Calculated properties

B2 CsCl, on the r2SCAN+rVV10 structure
functional: r²SCAN+rVV10 with independent particles and HSE06's gap, at long wavelengths
index of refraction: 1.69
birefringence Δn: 0.000
experiment: refractive index 1.6418 (at 589 nm)

hexagonal Li2O2
functional: r²SCAN, of the electrons alone, at long wavelengths
index of refraction: 1.696
birefringence Δn: 0.303

KNbO2F2 (Pbcm, no. 57)
functional: r²SCANh, of the electrons alone, at long wavelengths
index of refraction: 1.742
birefringence Δn: 0.392

NaFePO4 (Pna21)
functional: HSE06, on the structure from r²SCAN+U, of the electrons alone, at long wavelengths
index of refraction: 1.557
birefringence Δn: 0.002
experiment: NaFePO4 (maricite, Pnma): refractive index 1.695 (at 589 nm)

Cs2Th2S5 (Cmce, no. 64)
functional: r²SCAN, of the electrons alone, at long wavelengths
index of refraction: 2.321
birefringence Δn: 0.398

La3Re5O22 (R-3, no. 148)
functional: r²SCAN0, of the electrons alone, at long wavelengths
index of refraction: 1.790
birefringence Δn: 0.081

rock-salt CaSe (Fm-3m)
functional: PBE+D3
remark: of the electrons alone, at long wavelengths
index of refraction: 2.39
birefringence Δn: 0.000
experiment: refractive index 2.274 (B1, at 589 nm)

V2O5 (C2/m, no. 12)
functional: r²SCAN, of the electrons alone, at long wavelengths
index of refraction: 2.299
birefringence Δn: 0.485
experiment: V2O5 (Pmmn): refractive index 2.42

BiNbO4 (Pnna, no. 52)
functional: BLYP
remark: of the electrons alone, at long wavelengths
index of refraction: 2.38
birefringence Δn: 0.0939

Mg2WO5 (Cmcm, no. 63)
functional: r²SCAN, of the electrons alone, at long wavelengths
index of refraction: 1.964
birefringence Δn: 0.138

orthorhombic LaGaO3 (Pnma, no. 62)
functional: B3LYP
remark: of the electrons alone, at long wavelengths
index of refraction: 2.09
birefringence Δn: 0.0257